Formula & Symmetry & Theory & Result \\
\hline
gahnite (ZnAl₂O₄) & - & PET-OMAD-S+D3(BJ) (machine-learned potential) & volume of the unit cell (Z = 8) 522.0 Å³; volume per atom 9.322 Å³ \\
SnGeO₂F₄ & P1̄, no. 2 & r2SCAN+rVV10 & volume of the unit cell 188.5 Å³; number of atoms in the cell 16 \\
Zn2GeS4 & Pmn21 & DFT-r2SCAN & volume of the unit cell 297.5 Å³; number of atoms in the cell 14 \\
YZn2Ge2 & Cmcm & DFT-r2SCAN & volume of the unit cell 367.4 Å³; number of atoms in the cell 20 \\